Calculated properties

Within r²SCAN, Nb₅Ir₄Pd (space group P4/mmm, No. 123) (under uniaxial strain of +1% in the [001] direction) is found to have an average transverse strain of -0.304 %.
Within r²SCAN, D019 Mn₃Ge (under uniaxial strain of -0.75% in the [0001] direction) is found to have an average transverse strain of 0.175 %.
Within r²SCAN+rVV10, 2H graphite (carbon) (under uniaxial strain of -0.75% in the [11̄00] direction) is found to have an average transverse strain of 0.030 %.
Within r²SCAN, In₃Sb₂As (space group I4/mmm, No. 139) (under uniaxial strain of +1.6% in the [110] direction) is found to have an average transverse strain of -0.275 %.
Within r²SCAN+D3(BJ), 1T-hafnium disulphide (under uniaxial strain of +2% in the [11̄00] direction) is found to have an average transverse strain of -0.347 %.
hexagonal WSi2 (space group P6222) (-0.5% uniaxial strain along [1-100]) was studied in r²SCAN, where its average transverse strain equals 0.096 %.
BaMgNi5P2 (space group P4/mmm) (-0.5% uniaxial strain along [110]) was studied in r²SCAN, where its average transverse strain equals 0.242 %.
Mg₂CdZnO₄ (space group P4̄m2, No. 115) (under uniaxial strain of -1% in the [001] direction) was studied in r²SCAN, where its average transverse strain equals 0.438 %.
Nb₃Mn₅Co₃Zn (space group P3m1, No. 156) (under uniaxial strain of +1.5% in the [0001] direction) was studied in PBEsol, where its average transverse strain equals -0.446 %.